DFT results

With PET-OMAD-S (machine-learned potential), we obtain for Sr2BaPbTe4 (P2/m) a min. optical phonon freq. at Γ (imag. as negative) of 32.38 cm⁻¹. With GFN1-xTB (tight binding), we obtain for spinel zinc gallate (under uniaxial strain of -1.5% in the [110] direction) a min. optical phonon freq. at Γ (imag. as negative) of 63.80 cm⁻¹. Calculations on SrIrSn (P4/nmm) with PBEsol yield a min. optical phonon freq. at Γ (imag. as negative) of 73.64 cm⁻¹. With PET-OMat-S (machine-learned potential), we obtain for Pb₂TiSe₂S₂ (Fmm2) a min. optical phonon freq. at Γ (imag. as negative) of 38.83 cm⁻¹. Calculations on C6H6N2O2Te (P-1) (at 2 GPa) with rVV10 yield a min. optical phonon freq. at Γ (imag. as negative) of 41.85 cm⁻¹. Calculations on TaCuGe₂ (P4/mmm) with PET-OMAD-S (machine-learned potential) yield a min. optical phonon freq. at Γ (imag. as negative) of 103.0 cm⁻¹. Calculations on magnesium metastannate (C2/m) with PBEsol yield a min. optical phonon freq. at Γ (imag. as negative) of 83.70 cm⁻¹. With PBEsol, we obtain for MgCdZn2S4 (I-42m) (+1.5% uniaxial strain along [110]) a min. optical phonon freq. at Γ (imag. as negative) of 74.30 cm⁻¹, an average electronic part of the relative permittivity of 5.588 and a directionally averaged long-wavelength refractive index of 2.364. Calculations on paraelectric barium monoaluminate (under uniaxial strain of +0.75% in the [1-100] direction) with PBEsol yield a min. optical phonon freq. at Γ (imag. as negative) of 31.53 cm⁻¹. With PET-OMat-S (machine-learned potential), we obtain for W₄NiRhAl₆ (P-3m1) a min. optical phonon freq. at Γ (imag. as negative) of 72.18 cm⁻¹. With HSE12, we obtain for rhombohedral potassium niobium oxide (R3m) a min. optical phonon freq. at Γ (imag. as negative) of 186.9 cm⁻¹. Calculations on Heusler MnCo₂Sn (uniaxial strain ∥ [110]: +3%, transverse dimensions constant) with HSE06 (remark: doubtful) yield a min. optical phonon freq. at Γ (imag. as negative) of 141.2 cm⁻¹. With r2SCAN+D3(BJ), we obtain for NaO₂Cl (C2/c) a min. optical phonon freq. at Γ (imag. as negative) of 81.77 cm⁻¹, an average electronic part of the relative permittivity of 2.600 and a directionally averaged long-wavelength refractive index of 1.612. Calculations on TiCuGaAl (Pmmm) with HSE12s yield a min. optical phonon freq. at Γ (imag. as negative) of 135.7 cm⁻¹. Calculations on Zn₂Ge₂P₃Sb (C2) (under uniaxial strain of -1.2% in the [010] direction) with HSE06 yield a min. optical phonon freq. at Γ (imag. as negative) of 81.50 cm⁻¹. Calculations on Ta2VCN2 (Cm) with PET-MAD-S 1.6 (machine-learned potential) yield a min. optical phonon freq. at Γ (imag. as negative) of 144.6 cm⁻¹. Calculations on Al4Sb3Se (Pmm2) (on the lattice of Sc4Sb3Se) with HSE06 yield a min. optical phonon freq. at Γ (imag. as negative) of -103.2 cm⁻¹. Calculations on CaAgZn₂ (R3m) with PET-MAD-S 1.6 (machine-learned potential) yield a min. optical phonon freq. at Γ (imag. as negative) of 59.36 cm⁻¹. Calculations on CaCdGe (P4/nmm) (cell parameters taken from CaMgGe) with PET-OMat-S (machine-learned potential) yield a min. optical phonon freq. at Γ (imag. as negative) of 79.04 cm⁻¹. Calculations on Y₂OsAgC (P4/mmm) with MACE-MPA-0 (machine-learned potential) yield a min. optical phonon freq. at Γ (imag. as negative) of 67.00 cm⁻¹. Calculations on D03 Fe₃Ga (strained +4.5% in shear between [001] and [110]) with PBEsol yield a min. optical phonon freq. at Γ (imag. as negative) of 195.1 cm⁻¹. Calculations on TaCo₂Al (Fm-3m) (under uniaxial strain of -0.75% in the [110] direction) with HSE06 yield a min. optical phonon freq. at Γ (imag. as negative) of 195.9 cm⁻¹. With r2SCAN+rVV10, we obtain for WPtS3Se (Cm) a min. optical phonon freq. at Γ (imag. as negative) of 45.38 cm⁻¹. Calculations on Cs₂SrMg₂S₄ (C2/m) ((001)-plane biaxial strain: +0.8%) with MACE-MPA-0+D3(BJ) (machine-learned potential) yield a min. optical phonon freq. at Γ (imag. as negative) of 40.03 cm⁻¹. Calculations on AlB₇N₈ (P3m1) ((0001)-plane biaxial strain: -1%) with PBEsol yield a min. optical phonon freq. at Γ (imag. as negative) of 126.7 cm⁻¹, an isotropic average of the lattice thermal conductivity tensor at 300 K of 298.3 W/mK, a κ_L (⊥ c, 300 K) of 388.1 W/mK, a c-axis component of the lattice thermal conductivity tensor at 300 K of 118.7 W/mK and an orientation-averaged phonon thermal conductivity at 300 K for isotopically pure material of 401.9 W/mK. Calculations on Sr₂ZnO₃ (Pnma) with r2SCAN yield a min. optical phonon freq. at Γ (imag. as negative) of 57.37 cm⁻¹, an average electronic part of the relative permittivity of 3.774 and a directionally averaged long-wavelength refractive index of 1.943. Calculations on Tl₂SiSe₃ (P-1) ((001)-plane biaxial strain: -0.8%) with PBEsol yield a min. optical phonon freq. at Γ (imag. as negative) of 24.59 cm⁻¹. With PBEsol, we obtain for Ga₂AlAs₃ (I-4m2) (at a pressure of 0.5 GPa) a min. optical phonon freq. at Γ (imag. as negative) of 71.06 cm⁻¹, an isotropic average of the lattice thermal conductivity tensor at 300 K of 30.62 W/mK, a κ_L (⊥ c, 300 K) of 33.04 W/mK and an orientation-averaged phonon thermal conductivity at 300 K for isotopically pure material of 31.03 W/mK. Calculations on BaNi (P6₃/mmc) (cell parameters taken from BaPt) with PBEsol yield a min. optical phonon freq. at Γ (imag. as negative) of -39.01 cm⁻¹. With PBEsol, we obtain for CrB-type YGe (under uniaxial strain of -3.6% in the [100] direction) a min. optical phonon freq. at Γ (imag. as negative) of 110.4 cm⁻¹. With PBEsol, we obtain for NaAgF2 (P21/m) (+1% uniaxial strain along [100]) a min. optical phonon freq. at Γ (imag. as negative) of 58.44 cm⁻¹. With HSE12s, we obtain for ordered AlP₀.₅Sb₀.₅ (C2/m) (cell parameters taken from Ga₂PSb) a min. optical phonon freq. at Γ (imag. as negative) of 83.70 cm⁻¹.